DFT results

formula & symmetry & case & method & remark & result \\
\hline
C$_6$H$_8$K$_2$O$_8$ & P2$_1$/c, monoclinic & - & r²SCAN+rVV10 & - & Pugh ratio (K/G) 1.71; longitudinal sound velocity 5.02 km s⁻¹; transverse acoustic velocity 2.88 km s⁻¹; mean sound velocity v$_m$ 3.20 km s⁻¹; T$_{Debye}$ 452 K; minimum phonon thermal conductivity 1.3 W/(m K) \\
RbScSnI$_6$ & P312, trigonal & - & r²SCAN+rVV10 & - & computed minimum vertical gap between the valence and conduction bands 2.27 eV; computed E$_g$^SOC 2.06 eV \\
Ba4In2N & I41/amd & - & r²SCAN & - & μ$_{0M}$ 0.037 T; spin polarization P at the Fermi energy -66 % \\
Sm$_2$InGe$_2$ & P4/mbm, tetragonal & - & r²SCAN & metallic, and in good metals electrons carry most of the heat & electronic thermal conductivity from the Wiedemann–Franz law at room temperature 14 W/(m K); Pugh ratio (K/G) 1.84; longitudinal sound velocity 3.96 km s⁻¹; transverse acoustic velocity 2.22 km s⁻¹; mean sound velocity v$_m$ 2.47 km s⁻¹; T$_{Debye}$ 256 K; minimum phonon thermal conductivity 0.56 W/(m K) \\
Zn3MnSe4 & P-43m & - & r²SCAN & without scattering by spins & a-axis lattice thermal conductivity at room temperature (r2SCAN, phonon BTE) 12.67 W/(m K); κ$_L$ along b at room temperature (r2SCAN, phonon BTE) 12.67 W/(m K); lattice contribution to the c-axis thermal conductivity at room temperature from Boltzmann transport theory at the r2SCAN level 12.67 W/(m K); isotropic average of the lattice thermal conductivity tensor at room temperature without isotopic disorder (phonon Boltzmann equation, r2SCAN meta-GGA) 13.11 W/(m K); r2SCAN Boltzmann-transport lattice thermal conductivity κ$_l$ along the best-conducting direction at room temperature 12.67 W/(m K) \\
4H-silicon carbide & P6$_3$mc, hexagonal & As$_{\mathrm{Si}}$-Ti$_{\mathrm{Si}}$ & r²SCAN & - & (1+/0) donor level above the valence band 2.20 eV \\
AlB2-type chromium diboride & - & under biaxial strain of +3% in the (0001) plane, other dimensions fixed & BEEF-vdW & - & net magnetization 0.55 μB per atom \\
Ca$_2$FeRh$_2$ & Immm, orthorhombic & - & r²SCAN & - & highest spin moment in any atom-centred sphere 3.10 Bohr magnetons \\
AgInSn & C2/m, monoclinic & - & PET-OMat-S (machine-learned potential) & doubtful: it relaxed to a cell whose proportions differ from the given one's by over 8%; without LO-TO splitting & top zone-centre optical mode 118 1/cm \\
Ga$_3$ScO$_6$ & R$\bar{3}$, rhombohedral & - & mTASK & - & directionally averaged hole effective mass (harmonic mean) 1.744 m₀ \\
BaCaTi2O6 & Amm2 & - & r²SCAN & - & shear modulus 59.1 GPa; Young's modulus (Y) 148 GPa; Poisson ratio 0.26; ρ 4.82 g/cc; bulk modulus (K) 73.3 GPa; universal anisotropic index 4.0 \\
MgIn$_3$Sc$_4$Ni$_2$ & Amm2, orthorhombic & - & PBEsol & - & N(E) within ~0.4 eV of E$_F$ 0.741 states/eV per atom; maximum zone-centre vibrational frequency of the computational cell 238.3 1/cm; excess enthalpy over a mechanical mixture of I4/mmm Mg$_2$Sc$_2$Ni and I4/mmm In$_2$Sc$_2$Ni -45.91 meV atom⁻¹ \\
TiWP & P-62m & - & r²SCAN & - & N(E$_F$) with SOC 0.32 per eV per atom; cohesive energy E$_c$ including the spin-orbit interaction 6.02 eV atom⁻¹ \\
Ti$_2$Te$_2$S & R$\bar{3}$m, rhombohedral & - & r²SCAN+rVV10 & - & ρ 5.76 g/cc; decomposition energy ΔE$_d$ (compound minus competing phases) 36 meV atom⁻¹; atomisation energy per atom 4.72 eV atom⁻¹; Fermi-level density of states 0.28 per eV per atom \\
BaUNbO$_6$ & P$\bar{3}$1c, trigonal & - & r²SCAN+U & - & hull distance 32 meV atom⁻¹; ρ 6.13 g/cc \\
YO2 & P-1 & - & r²SCAN shifted to the HSE06 gap & - & computed offset of the absorption onset above the band gap 0.21 eV; threshold energy for direct absorption of 10 per micrometer 2.70 eV; linear absorption coefficient (direct transitions, 589 nm) 0.00 per μm; ideal solar conversion efficiency of a 0.5 micron thick PV cell without phonon-assisted absorption 8.9 % \\
CuBe$_2$CoO$_4$ & R3m, rhombohedral & - & r²SCAN+U & - & bulk modulus 211 GPa \\
Ba$_4$B$_2$ON$_4$ & Cmce, orthorhombic & - & r²SCAN & - & static dielectric constant κ 17.4 \\
P42/nmc HfO2(101) on Pnma SrV2O6(100) & - & - & r²SCAN+rVV10 & - & work of separation (WoS) 0.41 J m-2; minimum interfacial distance 2.22 angstrom; interface dipole (ID) 0.71 eV \\
Cd$_3$ZnSe$_4$ & P$\bar{4}$3m, cubic & - & r²SCAN and r²SCAN+rVV10 & signs depend on the cell's orientation & bare electronic contribution to r$_{41}$ -2.84 pm/V \\
Sc3Ni3In & Cmcm & - & r²SCAN & - & d$_{NN}$(Ni–Ni) 2.30 angstrom; shortest Sc–Ni distance 2.55 angstrom; shortest Ni–In distance 2.61 angstrom \\
Mo$_2$CoB$_2$ & Immm, orthorhombic & biaxial ε$_∥$ = +1%, (001) plane & vdW-DF-cx & - & N(E) within ~0.2 eV of E$_F$ 0.542 states/eV per atom \\
Sc11Nb3O24 & P1 & - & HSE06 & - & ε$_{inf}$ 4.43; min. optical phonon freq. (Γ point) 66 1/cm; wavenumber of the highest vibrational mode at the Brillouin zone center with TO–LO splitting 829 1/cm \\
Y$_3$Ni$_4$Ga$_2$ & C2/m, monoclinic & - & r²SCAN & - & elastic tensor component C$_{46}$ 11.2 GPa \\